FrAuBr3 (I4/mmm) / r2SCAN+rVV10 / energy above hull 0.0 meV/atom / density 6.49 g/cm³ / formation energy with spin-orbit coupling -1.004 eV/atom
Ba₂LaPuO₆ (P2₁/c) / r²SCAN / energy above hull 0.0 meV/atom / cohesive energy 6.13 eV/atom / density 7.19 g/cm³ / formation energy with spin-orbit coupling -3.338 eV/atom
La₄N₂Te₂S (C2/m) / r2SCAN+rVV10 / energy above hull 0.0 meV/atom / cohesive energy 5.89 eV/atom / density 6.08 g/cm³ / formation energy with spin-orbit coupling -2.043 eV/atom
K₃Tl₂Br₅ (C2/m) / r2SCAN+rVV10 / energy above hull 72 meV/atom / cohesive energy 2.99 eV/atom / density 4.31 g/cm³ / formation energy with spin-orbit coupling -1.460 eV/atom
Cs₂RuCl₆ (Fm-3m) / r2SCAN+rVV10 / energy above hull 0.0 meV/atom / cohesive energy 3.41 eV/atom / density 3.72 g/cm³
K₂Zr(AsO₄)₂ (P-3) / r²SCAN / energy above hull 0.0 meV/atom / cohesive energy 4.94 eV/atom / density 3.30 g/cm³
Sn2PoSe6 (C2/m) / r2SCAN+rVV10 / energy above hull 4 meV/atom / cohesive energy 3.17 eV/atom / density 6.15 g/cm³ / formation energy with spin-orbit coupling -0.290 eV/atom
LiCu₂PSe₄ (I-42m) / r²SCAN / energy above hull 8 meV/atom / cohesive energy 3.30 eV/atom / density 4.70 g/cm³
RbAg2PSe3S (Cm) / r2SCAN+rVV10 / energy above hull 13 meV/atom / cohesive energy 3.23 eV/atom / density 5.00 g/cm³
Na2FeSnS4 (I-4) / r2SCAN+rVV10 / energy above hull 58 meV/atom / cohesive energy 3.74 eV/atom / density 2.99 g/cm³ / formation energy with spin-orbit coupling -0.863 eV/atom
C₈H₆ClNO₂ (P2₁2₁2₁) / r2SCAN+rVV10 / energy above hull 279 meV/atom / cohesive energy 5.11 eV/atom / density 1.71 g/cm³
Sr2La2O5 (Cmce) / r²SCAN / energy above hull 60 meV/atom / cohesive energy 6.16 eV/atom / density 6.17 g/cm³
Ba3Si2P4 (C2/c) / r2SCAN+rVV10 / energy above hull 5 meV/atom / cohesive energy 4.40 eV/atom / density 3.88 g/cm³
Cs₃RbK₂Bi₂ (P3m1) / r2SCAN+rVV10 / energy above hull 20 meV/atom / cohesive energy 1.79 eV/atom / density 4.01 g/cm³ / formation energy with spin-orbit coupling -0.518 eV/atom
CaPu₂B₁₀O₁₉ (C2) / r2SCAN+U / energy above hull 0.0 meV/atom / density 4.82 g/cm³
Rb₃TlZn₂F₈ (P-3m1) / r²SCAN / energy above hull 114 meV/atom / cohesive energy 3.61 eV/atom / density 4.39 g/cm³ / formation energy with spin-orbit coupling -2.575 eV/atom
CsLu₃Cu₂Te₆ (C2/m) / r2SCAN+rVV10 / energy above hull 0.0 meV/atom / cohesive energy 4.36 eV/atom / density 6.96 g/cm³ / formation energy with spin-orbit coupling -1.194 eV/atom
BaSr₅As₄ (C2/m) / r2SCAN+rVV10 / energy above hull 74 meV/atom / cohesive energy 3.70 eV/atom / density 4.37 g/cm³
Li₂NpSnBr₈ (P-1) / r2SCAN+U / energy above hull 66 meV/atom / density 4.26 g/cm³
Li₂AgRuF₈ (Cmmm) / r²SCAN / energy above hull 43 meV/atom / cohesive energy 3.86 eV/atom / density 4.28 g/cm³
C₁₃H₁₁NO (P-1) / r2SCAN+rVV10 / energy above hull 158 meV/atom / cohesive energy 5.23 eV/atom / density 1.43 g/cm³
KBa₂CeF₈ (I-4m2) / r2SCAN+U / energy above hull 15 meV/atom / density 4.57 g/cm³
C₅H₁₃NO₇ (P2₁) / r2SCAN+rVV10 / energy above hull 124 meV/atom / cohesive energy 4.34 eV/atom / density 1.59 g/cm³
TlSrHoCl₆ (P-31c) / r2SCAN+rVV10 (remark: 4f levels left out) / energy above hull 54 meV/atom / density 3.83 g/cm³ / formation energy with spin-orbit coupling -2.398 eV/atom
BaMgSe₂ (Cmcm) / r2SCAN+rVV10 / energy above hull 28 meV/atom / cohesive energy 4.27 eV/atom / density 4.52 g/cm³
K2TlTiBr6 (P-1) / r2SCAN+U+rVV10 / energy above hull 29 meV/atom / density 3.95 g/cm³ / formation energy with spin-orbit coupling -1.516 eV/atom
Al4GeO8 (C2/m) / r²SCAN / energy above hull 16 meV/atom / cohesive energy 6.11 eV/atom / density 3.99 g/cm³ [experiment: Al4GeO8 (phase not stated): density 3.63 g/cm³]
half-Heusler NbCoSn / r²SCAN / energy above hull 0.0 meV/atom / cohesive energy 5.11 eV/atom / density 8.62 g/cm³ / formation energy with spin-orbit coupling -0.300 eV/atom [experiment: density 8.54 g/cm³ (MgAgAs type, X-ray density)]
Fr₃IO₅ (Cmcm) / r²SCAN / energy above hull 0.0 meV/atom / density 6.89 g/cm³ / formation energy with spin-orbit coupling -1.176 eV/atom
Sr₃ZnSb₂O₉ (P-3m1) / r²SCAN / energy above hull 21 meV/atom / cohesive energy 4.82 eV/atom / density 6.18 g/cm³ / formation energy with spin-orbit coupling -2.317 eV/atom
Cs3UPu2Se6 (C2/m) / r2SCAN+rVV10 / energy above hull 0.0 meV/atom / cohesive energy 4.43 eV/atom / density 6.55 g/cm³
Ca6Ga2Bi (Immm) / r²SCAN / energy above hull 59 meV/atom / cohesive energy 2.80 eV/atom / density 3.45 g/cm³ / formation energy with spin-orbit coupling -0.518 eV/atom